DFT results

Q: What does r²SCAN with HSE06's shift give for a-Te-S-Sn (17 at.% S and 9 at.% Sn, balance Te) (remark: a learned potential made the glass; this method failed a lab check: Tauc gap, between like materials)?
A: The calculated optical band gap Eg from the Tauc plot is 0.543 eV.

Q: What does r²SCAN with HSE06's shift give for amorphous As17Ge14Se69 (remark: a learned potential made the glass; this method failed a lab check: Tauc gap, between like materials)?
A: The calculated optical band gap Eg from the Tauc plot is 1.739 eV.

Q: What does r²SCAN with HSE06's shift give for a-Te-Sb-Se (35 at.% Sb and 28 at.% Se, balance Te) (remark: a learned potential made the glass; this method failed a lab check: Tauc gap, between like materials)?
A: The calculated optical band gap Eg from the Tauc plot is 0.841 eV.

Task: estimate the r²SCAN with HSE06's shift result for a-Se-Ge-Si (34 at.% Ge and 31 at.% Si, balance Se) (remark: a learned potential made the glass; this method failed a lab check: Tauc gap, between like materials).
Answer: calculated optical band gap Eg from the Tauc plot 1.152 eV